1. LaYRh4 (#216): r2SCAN interband ε2 (3 eV) 18, interband ε2 (5 eV) 9.2
2. Pd8AuZn2 (C2/m): HSE06 density of states within about 0.4 eV of the Fermi level 0.490 states/eV per atom
3. AgIn2Ga9 (P4/mmm): r2SCAN volume 19.7 Å³/atom
4. Sr2Pd3BiSb4 (#115): r2SCAN+rVV10 plasma frequency 2.79 eV, rms Fermi velocity 4.28 ×10⁵ m/s, resistivity times mean free path 30.9 ×10⁻¹⁶ Ω m², lowest plasma frequency 1.80 eV, highest plasma frequency 3.17 eV, resistivity times mean free path along best axis 25.5 ×10⁻¹⁶ Ω m²
5. K2CdPbO4 (#10): PBEsol hole mass (harmonic mean over directions) 1.331 m_e, shear modulus (Hill average) 39.90 GPa, Young's modulus (Hill average) 102.9 GPa, Poisson's ratio (Hill average) 0.290, longitudinal speed of sound in a polycrystal 4.633 km/s
6. francium oxide (Fr2O) (#225): r2SCAN+rVV10 net magnetic moment 0.00 μB/atom
7. silicon(IV) oxide (SiO2) (#9), N_O defect, Wyck. 4a, frac. coords. 0.44 0.44 0.02: r2SCAN with HSE06 band edges emission width at 300 K (hole capture at charge -1) 0.86 eV
8. Nb4CoRu5 (#12): r2SCAN states at the Fermi level per eV per atom of its element (Nb 4d) 0.33, states at the Fermi level per eV per atom of its element (Co 3d) 0.36, states at the Fermi level per eV per atom of its element (Ru 4d) 0.38
9. SrMgFe4O7 (#9): r2SCAN+U largest atomic moment 3.69 μB, magnetisation 0.00 T, lead of parallel spins over the best other order -87 meV per magnetic atom
10. Pnma Ir3Si4 (100) grown on Fddd TiSi2 (111): r2SCAN+rVV10 work of separation 2.99 J/m², shortest distance across 2.40 Å, contact potential 0.264 eV
11. RbMo3Cl7 (#15): r2SCAN+U+rVV10 computed height of the onset of absorption above the band gap 0.00 eV
12. Zr3Co2CuAl3 (#189): r2SCAN plasma frequency 2.32 eV, rms Fermi velocity 3.86 ×10⁵ m/s, resistivity times mean free path 37.4 ×10⁻¹⁶ Ω m², lowest plasma frequency 1.10 eV, highest plasma frequency 3.70 eV, resistivity times mean free path along best axis 15.7 ×10⁻¹⁶ Ω m²